| Crystal | Space group | Method | Result |
|---|---|---|---|
| hexagonal Ti$_6$SeO$_5$ | #189 | BEEF-vdW | volume of the unit cell 134.4 Å³; number of formula units Z 1; volume per atom 11.20 Å³ |
| rhombohedral CdInAsS | #160 | PBEsol | volume of the unit cell (hexagonal axes) 318.2 Å³; number of formula units Z 3; volume per atom 26.52 Å³ |
| rhombohedral CsIO$_3$ (cesium iodate) | #160 | r2SCAN | volume of the unit cell (hexagonal axes, 15 atoms) 309.4 Å³; volume per atom 20.63 Å³ |
| rhombohedral MgScSe$_2$ | #166 | SCAN | volume of the unit cell (hexagonal axes) 244.6 Å³; number of formula units Z 3 |
| cubic Cu$_3$N (copper nitride) | #221 | OFR2 | volume of the unit cell (4 atoms) 54.03 Å³; volume per atom 13.51 Å³ |
| In2CdGeSe4 | I-42m | rMS-RPBEl | volume of the unit cell (16 atoms) 454.5 Å³ |
| rhombohedral CSi$_4$ | #166 | PBE | volume of the unit cell (hexagonal axes) 484.6 Å³; number of formula units Z 6; volume per atom 16.15 Å³ |
| tetragonal Cs$_2$ZnSn | #141 | r2SCAN | volume of the unit cell 1426 Å³; number of atoms in the cell 32; volume per atom 44.56 Å³ |
| tetragonal ordered CdSn$_{0.5}$Si$_{0.5}$Sb$_2$ | #121 | SG4 | volume of the unit cell (16 atoms) 510.1 Å³ |
| tetragonal GaVO$_4$ (gallium vanadate) | #82 | SevenNet-l3i5+D3(BJ) (machine-learned potential) | volume of the unit cell 233.5 Å³; number of formula units Z 2 |
| trigonal Mg$_2$VO$_3$ | #164 | r2SCANh | volume of the unit cell 56.58 Å³; number of formula units Z 1 |
| cubic MgGa$_3$ | #221 | SCAN | volume of the unit cell (4 atoms) 69.35 Å³ |
| Sc2In6SnC | R-3m | r2SCAN | volume of the unit cell (hexagonal axes, 30 atoms) 689.1 Å³ |
| tetragonal LaIrPb$_3$ | #107 | PET-MAD-S 1.6 (machine-learned potential) | volume of the unit cell 279.0 Å³; number of formula units Z 2 |
| monoclinic TaNb$_2$S$_6$H$_3$ | #8 | r2SCAN+D3(BJ)+SOC | volume of the unit cell 359.5 Å³; number of formula units Z 2 |
| monoclinic GaBi (gallium bismuthide) | #10 | PBEsol | volume of the unit cell 50.36 Å³; number of atoms in the cell 2 |
| tetragonal KTlGeTe$_5$ | #140 | r2SCAN+rVV10 | volume of the unit cell (Z = 4) 1050 Å³ |
| Os4Ga | I4/m | PBEsol | volume of the unit cell (Z = 2) 140.0 Å³; volume per atom 14.00 Å³ |
| tetragonal TaNb$_2$W$_3$ | #123 | HSE06 | volume of the unit cell (6 atoms) 100.0 Å³ |
| orthorhombic perovskite CaVO$_3$ | - | r2SCAN+U | volume of the unit cell 215.6 Å³; number of atoms in the cell 20 |
| CrB-type HfAl | #63 | r2SCAN | volume of the unit cell 150.2 Å³; number of atoms in the cell 8 |
| MgS | P63/mmc | HSE06 | volume of the unit cell 84.48 Å³; number of formula units Z 2 |
| monoclinic MgZn$_6$O$_7$ | #12 | LDA | volume of the unit cell 258.6 Å³; number of formula units Z 2; volume per atom 9.235 Å³ |
| V6IrAl | Pm-3 | r2SCAN | volume of the unit cell 107.8 Å³; number of formula units Z 1 |
| tetragonal HgZnSn$_2$Sb$_4$ | #82 | LDA | volume of the unit cell 515.4 Å³; number of formula units Z 2; volume per atom 32.21 Å³ |
| MoMn2Pt | P4/mmm | PET-OMat-S (machine-learned potential) | volume of the unit cell 55.21 Å³; number of formula units Z 1 |
| tetragonal LaNiIn$_3$ | #119 | r2SCAN | volume of the unit cell 238.0 Å³; number of formula units Z 2; volume per atom 23.80 Å³ |
| monoclinic Ga$_2$AlNAs$_2$ | #8 | r2SCAN | volume of the unit cell 226.3 Å³; number of atoms in the cell 12; volume per atom 18.86 Å³ |
| chalcopyrite CuAlS2 | I-42d | HSE06+D3 | volume of the unit cell (Z = 4) 287.2 Å³ |
| triclinic Li$_5$Mn$_4$O$_{10}$ | #1 | r2SCAN | volume of the unit cell (19 atoms) 166.1 Å³ |
| orthorhombic LaIrGe$_2$ | #63 | r2SCAN | volume of the unit cell 333.8 Å³; number of atoms in the cell 16; volume per atom 20.86 Å³ |
| trigonal Ga$_2$AlN$_3$ | #164 | PBE+rVV10L | volume of the unit cell 55.40 Å³; number of atoms in the cell 6 |